[DFT-r2SCAN] ScTiCo₈Au₂ (P4̄m2, #115) (remark: doubtful): total magnetic moment per atom = 0.97 μB/atom
[DFT-r2SCAN] CrRu2Zn (P4/mmm), 99Ru Mössbauer spectrum: isomer shift at Ru nuclei with respect to a metallic Ru absorber = -0.19 mm/s, e²qQ for Ru = 0.00 mm/s, main component V_zz of the EFG tensor at Ru = 0.037 ×10²¹ V/m², EFG asymmetry (Ru) = 0.00
[DFT-PBEsol] B2 MnNi (Pm3̄m, #221): Drude plasma energy ħω_p in the majority-spin channel = 4.1 eV, N(E_F) for majority spin = 0.12 per eV per atom, EPC constant λ (majority spin) = 0.067, majority-spin transport electron-phonon coupling constant = 0.056, plasma frequency of the minority-spin carriers = 3.7 eV, minority-spin electronic density of states N_↓(E_F) = 0.70 per eV per atom
[DFT-r2SCAN] Ba3TeO6 (R-3): elastic stiffness C15 = 5.5 GPa
[DFT-r2SCAN] LiSrBiS₃ (P2₁/m, #11): CBM effective mass = 0.44 m_e
[DFT-r2SCAN] KPdF₃ (Pm3̄m, #221): minimum Pd–F interatomic distance = 2.13 Å, minimum K–F interatomic distance = 3.02 Å
[r²SCAN shifted to the HSE06 gap] Rb2PbPu3O12 (R-3m): direct optical absorption onset E_onset at 1 μm⁻¹ = 2.79 eV, calculated onset–gap separation (E_onset − E_gap) = 0.02 eV, direct optical absorption onset E_onset at 10 μm⁻¹ = 2.79 eV, direct contribution to the absorption coefficient at 589 nm = 0.00 per μm, limiting efficiency of a 0.5-micrometre-thick solar cell based on the direct absorption spectrum = 6.9 %
[r²SCAN with HSE06 band edges] CaMg₃GeN₄ (Cm, #8), calcium vacancy defect (Vac_Ca), chemical potentials set by the host's decomposition products: defect formation energy E^f for a mid-gap Fermi level = 3.51 eV
[DFT-r2SCAN] ordered Hg₀.₂₅Zn₀.₇₅S (Pmn2₁, #31), temp. 300 K: phonon thermal conductivity in the a direction inside one 100 nm grain = 2.3 W/(m K), b-axis lattice thermal conductivity of a single 100 nm grain = 1.7 W/(m K), intragrain lattice thermal conductivity along c for a grain size of 100 nm = 2.3 W/(m K)
[DFT-r2SCAN] ZrPt₂Zn (Fm3̄m, #225): 4d-projected electron count per Zr site in the occupied bands = 3.1, centroid of the occupied Zr 4d PDOS (E_F = 0) = -3.48 eV, 5d-projected electron count per Pt site in the occupied bands = 9.0, centroid of the occupied Pt 5d PDOS (E_F = 0) = -3.72 eV, 3d-projected electron count per Zn site in the occupied bands = 10, centroid of the occupied Zn 3d PDOS (E_F = 0) = -7.50 eV
[DFT-r2SCAN] TaRu₅ (Cmmm, #65): main component V_zz of the EFG tensor at Ta = -5.06 ×10²¹ V/m², EFG asymmetry (Ta) = 0.18, magnitude of the Ta quadrupole coupling constant = 388 MHz, max. NQR freq. (Ta) = 82.8 MHz
[DFT-r2SCAN] ScZrTi₂P₂ (I4mm, #107), phosphorus-site boron (B_P) (next to 4 Sc, 4 Ti and 1 Zr), 1 of 10 replaced: energy of substitution = 3.08 eV
[DFT-r2SCAN] Rb3Pr2NdO6 (C2/m): hole effective mass at 12° from the a axis = 2.6 m_e, hole mass along the b-axis = 2.9 m_e, effective mass of holes at 12° to the ab-plane normal = 5.2 m_e
[rSCAN] YCoIn₅ (P4/mmm, #123): density of states within about 0.2 eV of the Fermi energy = 0.328 states/eV per atom
[DFT-r2SCAN] Ag8Cd15Al8WO32 (I-4): density ρ = 6.28 g cm⁻³, energy above the convex hull of competing phases = 191 meV/atom, cohesive energy (E_coh) = 4.22 eV per atom, Fermi-level density of states = 0.04 per eV per atom
[r²SCAN+rVV10] Fr₂TlCl₃ (R3̄c, #167): minimum Tl–Cl interatomic distance = 3.30 Å, minimum Fr–Cl interatomic distance = 3.40 Å
[r²SCAN+rVV10] FrBiO2 (C2/c): main component V_zz of the EFG tensor at O = 8.25 ×10²¹ V/m², EFG asymmetry (O) = 0.42, magnitude of the O quadrupole coupling constant = 5.11 MHz, max. NQR freq. (O) = 1.48 MHz
[DFT-r2SCAN] Ni7Ge (Fm-3m): formation energy from the elements = -0.10 eV per atom
[DFT-r2SCAN] CsNdF4 (P4/mmm) (remark: 4f levels left out): energy above the hull (EAH) = 32 meV/atom, density ρ = 5.17 g cm⁻³
[DFT-r2SCAN] TiOsSi (Ima2, #46): formation energy from the elements = -0.84 eV per atom
[r²SCAN+rVV10] C₁₆H₂₀Gd₂O₂₀S₂ (P1̄, #2), 155Gd Mössbauer spectrum: Gd isomer shift relative to the SmPd₃ source = 0.60 mm/s, e²qQ for Gd = 4.65 mm/s, main component V_zz of the EFG tensor at Gd = 10.6 ×10²¹ V/m², EFG asymmetry (Gd) = 0.61
[r²SCAN+rVV10] indium (101) in contact with anti-CdI2-type tantalum hemicarbide (0001): W_sep = 3.21 J/m^2, work of adhesion (limited to the metal's work of cohesion) = 1.03 J/m^2, wetting angle = 0 deg, interfacial distance = 2.41 Å
[mBEEF] Pd₇In (Fm3̄m, #225): volume per atom = 15.2 Å³ per atom
[DFT-r2SCAN] RaMg2SeS2 (Immm): CBM effective mass = 0.42 m_e